r2SCAN+rVV10 gives La3Au2As4 (C2/m) an elastic modulus c11 of 87.7 GPa, an elastic modulus c12 of 62.6 GPa, an elastic modulus c13 of 58.1 GPa and an elastic modulus c33 of 125 GPa.
r2SCAN predicts that Sc₄In₂CN (P3̄m1, no. 164) has an elastic modulus c11 of 203 GPa, an elastic modulus c12 of 61.2 GPa, an elastic modulus c13 of 39.5 GPa, an elastic modulus c33 of 205 GPa, an elastic modulus c44 of 59.0 GPa and an elastic modulus c14 of -1.6 GPa.
r2SCAN gives Cu₂AuF₆ (P1̄, no. 2) an elastic modulus c24 of -2.7 GPa, an elastic modulus c25 of 0.9 GPa, an elastic modulus c26 of 6.9 GPa, an elastic modulus c34 of -1.4 GPa, an elastic modulus c35 of -4.5 GPa and an elastic modulus c36 of 6.7 GPa.
r2SCAN+U predicts that iron(III) selenate (P2₁/c, no. 14) has an elastic modulus c46 of -1.6 GPa.
r2SCAN gives NbGa (I4₁/amd, no. 141) an elastic modulus c11 of 256 GPa, an elastic modulus c12 of 140 GPa, an elastic modulus c13 of 103 GPa, an elastic modulus c33 of 303 GPa, an elastic modulus c44 of 51.4 GPa and an elastic modulus c66 of 170 GPa.
r2SCAN gives Sc₄CuAu₂Zn (R3̄m, no. 166) an elastic modulus c11 of 172 GPa, an elastic modulus c12 of 76.1 GPa, an elastic modulus c13 of 62.8 GPa, an elastic modulus c33 of 185 GPa, an elastic modulus c44 of 39.6 GPa and an elastic modulus c14 of -14.0 GPa.
r2SCAN+rVV10 predicts that BaSr₂Al₂As₄ (C2/m, no. 12) has an elastic modulus c44 of 22.0 GPa, an elastic modulus c55 of 23.7 GPa, an elastic modulus c66 of 27.6 GPa, an elastic modulus c15 of -1.0 GPa, an elastic modulus c25 of -3.3 GPa and an elastic modulus c35 of 9.9 GPa.
r2SCAN predicts that Fe₄Ni₇Rh (P1̄, no. 2) has an elastic modulus c11 of 356 GPa, an elastic modulus c12 of 168 GPa, an elastic modulus c13 of 97.1 GPa, an elastic modulus c22 of 280 GPa, an elastic modulus c23 of 149 GPa and an elastic modulus c33 of 336 GPa.
r2SCAN gives NdPtAl (Pnma, no. 62) an elastic modulus c44 of 55.2 GPa, an elastic modulus c55 of 22.6 GPa and an elastic modulus c66 of 31.6 GPa.
r2SCAN+rVV10 predicts that ZrVSe₄ (C2/m, no. 12) has an elastic modulus c44 of 32.3 GPa, an elastic modulus c55 of 23.7 GPa, an elastic modulus c66 of 13.2 GPa, an elastic modulus c15 of -9.6 GPa, an elastic modulus c25 of -2.5 GPa and an elastic modulus c35 of -21.7 GPa.
r2SCAN predicts that CaIrPdGa₂ (P4/nmm, no. 129) has an elastic modulus c11 of 139 GPa, an elastic modulus c12 of 86.0 GPa, an elastic modulus c13 of 111 GPa, an elastic modulus c33 of 161 GPa, an elastic modulus c44 of 34.1 GPa and an elastic modulus c66 of 32.7 GPa.
r2SCAN predicts that Ba₄SrGa₅Sn (P6̄m2, no. 187) has an elastic modulus c11 of 65.8 GPa, an elastic modulus c12 of 14.1 GPa, an elastic modulus c13 of 19.6 GPa, an elastic modulus c33 of 69.1 GPa and an elastic modulus c44 of 24.0 GPa.
r2SCAN+rVV10 predicts that C11H9ClN2O2 (P-1) has an elastic modulus c24 of 5.2 GPa, an elastic modulus c25 of 0.9 GPa, an elastic modulus c26 of 8.3 GPa, an elastic modulus c34 of 5.6 GPa, an elastic modulus c35 of -3.4 GPa and an elastic modulus c36 of -3.0 GPa.
r2SCAN predicts that Ti2CO (I41/amd) has an elastic modulus c11 of 552 GPa, an elastic modulus c12 of 116 GPa, an elastic modulus c13 of 110 GPa, an elastic modulus c33 of 402 GPa, an elastic modulus c44 of 147 GPa and an elastic modulus c66 of 168 GPa.
r2SCAN gives YRh₂Pd₃ (Cmmm, no. 65) an elastic modulus c44 of 57.5 GPa, an elastic modulus c55 of 68.1 GPa and an elastic modulus c66 of 67.3 GPa.
r2SCAN+U gives palladium cobaltate delafossite an elastic modulus c11 of 350 GPa, an elastic modulus c12 of 129 GPa, an elastic modulus c13 of 134 GPa, an elastic modulus c33 of 617 GPa, an elastic modulus c44 of 60.5 GPa and an elastic modulus c14 of -4.8 GPa.
r2SCAN gives ScZrZn₁₇ (R3m, no. 160) an elastic modulus c11 of 193 GPa, an elastic modulus c12 of 66.4 GPa, an elastic modulus c13 of 55.8 GPa, an elastic modulus c33 of 201 GPa, an elastic modulus c44 of 65.2 GPa and an elastic modulus c14 of -2.1 GPa.
r2SCAN+U predicts that Co₂O₃F (Cmce, no. 64) has an elastic modulus c44 of 51.1 GPa, an elastic modulus c55 of 92.1 GPa and an elastic modulus c66 of 108 GPa.
r2SCAN predicts that CaAgIn₄ (Cmcm, no. 63) has an elastic modulus c11 of 78.2 GPa, an elastic modulus c12 of 32.2 GPa, an elastic modulus c13 of 43.6 GPa, an elastic modulus c22 of 92.7 GPa, an elastic modulus c23 of 32.3 GPa and an elastic modulus c33 of 74.4 GPa.
r2SCAN gives HfNbCoSi₂ (C2/m, no. 12) an elastic modulus c11 of 347 GPa, an elastic modulus c12 of 147 GPa, an elastic modulus c13 of 96.6 GPa, an elastic modulus c22 of 284 GPa, an elastic modulus c23 of 117 GPa and an elastic modulus c33 of 351 GPa.
r2SCAN+rVV10 gives C₈H₇BF₃K (Pca2₁, no. 29) an elastic modulus c11 of 26.5 GPa, an elastic modulus c12 of 7.1 GPa, an elastic modulus c13 of 3.2 GPa, an elastic modulus c22 of 22.0 GPa, an elastic modulus c23 of 3.9 GPa and an elastic modulus c33 of 19.1 GPa.
r2SCAN gives MgAg₄Au (C2/m, no. 12) an elastic modulus c44 of 43.7 GPa, an elastic modulus c55 of 28.0 GPa, an elastic modulus c66 of 46.1 GPa, an elastic modulus c15 of 14.6 GPa, an elastic modulus c25 of -1.7 GPa and an elastic modulus c35 of -17.9 GPa.